First-principles data

## K2AuCoO4 (Amm2), (010) surface, 6.6 Å film
r²SCAN results
largest spin moment on one atom: 1.629 μB

## geikielite (MgTiO3), 300 K
r²SCAN results
frequency below which heat is carried (50%): 101 cm-1
frequency below which heat is carried (90%): 283 cm-1

## tetragonal scandium niobium carbide (ScNb4C4) (I4/m, no. 87), (110)-oriented surface, terminated by a half layer of Sc, with NbC beneath
r²SCAN results
work function: 3.0 eV

## tetragonal NiCuZn intermetallic (I4mm, no. 107)
r²SCAN results
electrons per atom (filled shells, Ni 3d): 9.0
band centre from the Fermi level (filled shells, Ni 3d): -1.64 eV
electrons per atom (filled shells, Cu 3d): 9.8
band centre from the Fermi level (filled shells, Cu 3d): -3.18 eV
electrons per atom (filled shells, Zn 3d): 10
band centre from the Fermi level (filled shells, Zn 3d): -7.63 eV

## tetragonal potassium manganese antimonide (KMnSb) (P4/nmm, no. 129)
r2SCAN+rVV10 shifted to the HSE06 gap results
refractive index at 589 nm (across c): 3.72
refractive index at 589 nm (along c): 3.13

## Y2BiO2(101) deposited on InN(10-10)
r2SCAN+rVV10 with HSE06 band edges results
remark: this method failed a lab check: a barrier's change between two metals on one substrate
electron barrier: -0.70 eV
hole barrier: 1.39 eV

## AlSiAsSe (P3m1)
r2SCAN+rVV10 results
shear modulus: 20.3 GPa
Young's modulus: 50.6 GPa
Poisson ratio: 0.25
density: 3.61 g/cm³
hydrostatic bulk modulus: 24.3 GPa
universal anisotropy index: 6.6

## orthorhombic CsAs2Se3 (Pnma, no. 62), F-on-Se substitution (F_Se), 8d site (0.12, 0.51, 0.34), growth conditions most favorable to the defect
r2SCAN+rVV10 with HSE06 band edges results
formation energy with Fermi level in mid gap: 0.95 eV

## hexagonal titanium vanadium aluminum carbide (TiV4AlC2) (P-6m2, no. 187)
MACE-MPA-0 (machine-learned potential) results
formation energy: -0.4 eV/atom

## orthorhombic barium lanthanum aluminum sulfide (Ba2LaAlS5) (Cmc21, no. 36), 600 K
r2SCAN+rVV10 results
lattice thermal conductivity within one 100 nm grain (a): 1.6 W/(m K)
lattice thermal conductivity within one 100 nm grain (b): 0.55 W/(m K)
lattice thermal conductivity within one 100 nm grain (c): 0.73 W/(m K)

## monoclinic LaMnPoO6 (C2/c, no. 15)
r2SCAN+U results
electron density of states mass: 1.3 m_e
effective density of conduction states at 300 K: 3.7e+19 per cm³
distance to the next conduction band of its spin: 0.04 eV
hole mass: 3.6 m_e
hole density of states mass: 4.3 m_e
effective density of valence states at 300 K: 2.2e+20 per cm³

## tetragonal Mg2ZrTiPt4Bi4 (I-4, no. 82)
PBEsol results
formation energy: -0.6 eV/atom

## SrNiCuIn (R3m)
r²SCAN results
bulk modulus: 58 GPa

## PdV2S6 (C2/m)
r2SCAN+rVV10 results
elastic constant (C44): 26.8 GPa
elastic constant (C55): 18.7 GPa
elastic constant (C66): 12.7 GPa
elastic constant (C15): 3.4 GPa
elastic constant (C25): 3.5 GPa
elastic constant (C35): 22.2 GPa

## CdBeO2 (I-42d)
r²SCAN results
strongest Raman line: 503 cm-1
strongest Raman line percent of area: 72
strongest Raman line efficiency: 410 ×10⁻⁹ per cm per sr
total Raman efficiency: 570 ×10⁻⁹ per cm per sr
mean electronic permittivity: 4.25

## TbMg2 (P63/mmc)
r²SCAN results
remark: 4f levels left out
calculated band gap: 0.0 eV

## rhombohedral manganese tungsten oxide (MnWO3) (R-3, no. 148)
r2SCAN+U results
formation energy: -1.9 eV/atom

## Zr6N5 (C2/m)
r²SCAN results
phonon-limited resistivity at 300 K along the best direction in r2SCAN, with any correction for spin-orbit coupling: 38.23 μΩ cm

## orthorhombic Ba2RhIrSn4 intermetallic (Amm2, no. 38)
r²SCAN results
plasma frequency: 3.83 eV
rms Fermi velocity: 5.92 ×10⁵ m/s
resistivity times mean free path: 20.8 ×10⁻¹⁶ Ω m²
lowest plasma frequency: 2.82 eV
highest plasma frequency: 4.68 eV
resistivity times mean free path along best axis: 14.5 ×10⁻¹⁶ Ω m²

## triclinic CuInIBr3 (P1, no. 1)
r2SCAN+rVV10 results
volume: 32 Å³/atom

## orthorhombic calcium tin oxide (Ca3Sn2O7) (Cmmm, no. 65)
r2SCAN+rVV10 results
formation energy: -2.4 eV/atom

## rhombohedral CrTa3(PO4)6 (R3, no. 146)
r2SCAN+U results
electron mass (in the ab plane): 5.8 m_e
electron mass (along c): 4.9 m_e

## orthorhombic Cs4MgBi2 intermetallic (Immm, no. 71), temperature: 300
Boltzmann equation in PET-MAD, on a structure that the potential relaxed and DFT didn't results
mean width of the phonons, as a share of their frequency, at 300 K by the Boltzmann equation in a learned potential: 13.32 %

## orthorhombic gold rhodium fluoride (AuRhF4) (Cmmm, no. 65)
SevenNet-l3i5+D3(BJ) (machine-learned potential) results
remark: doubtful: it relaxed to a cell whose proportions differ from the given one's by over 8%; without LO-TO splitting
highest zone-center phonon: 474 cm-1

## trigonal HgAlTeI (P3m1, no. 156)
r2SCAN+rVV10 shifted to the HSE06 gap results
calculated onset above band gap: 0.14 eV
onset of direct absorption at 10 per μm: 3.02 eV
direct absorption at 589 nm: 0.00 per μm
efficiency of an ideal solar cell 0.5 μm thick by direct absorption: 7.8 %

## tetragonal scandium zirconium phosphide (ScZrP2) (P4/mmm, no. 123), (110)-oriented surface, 10.5 Å thin film
LDA+SOC results
work function: 4.0 eV

## tetragonal calcium magnesium bismuth nitride (Ca2MgBiN) (P4/mmm, no. 123)
r²SCAN results
shear modulus: 53.7 GPa
Young's modulus: 126 GPa
Poisson ratio: 0.17
density: 5.12 g/cm³
hydrostatic bulk modulus: 64.3 GPa
universal anisotropy index: 0.25

## monoclinic strontium nickel manganese nitride (Sr8NiMn2N8) (C2/m, no. 12)
r²SCAN results
elastic constant (C46): 3.8 GPa

## delta′-Ti2N (I41/amd)
r²SCAN results
ratio of the second-greatest to the greatest of the three principal plasma energies: 1
share of sunlight that a flat surface absorbs: 43 %
transmittance of daylight through a film 200 nm thick: 0.00 %
plasmonic quality −ε1/ε2 at 555 nm: 0.06
reflectance at 555 nm: 54 %
contrast of the reflectance between polarisations at 555 nm: 8 points

## Sc6AsS5 (C2/m)
r²SCAN results
bulk modulus: 103 GPa

## Sc3Mn2Si3 (Cmcm)
r²SCAN results
field gradient Vzz (Mn): -2.42 ×10²¹ V/m²
field gradient's asymmetry (Mn): 0.31
quadrupole coupling size (Mn): 19.3 MHz
highest NQR line (Mn): 5.68 MHz

## tetragonal barium niobium oxide (Ba3Nb2O7) (I4/mmm, no. 139)
r²SCAN results
elastic constant (C11): 281 GPa
elastic constant (C12): 81.7 GPa
elastic constant (C13): 81.1 GPa
elastic constant (C33): 232 GPa
elastic constant (C44): 52.0 GPa
elastic constant (C66): 72.2 GPa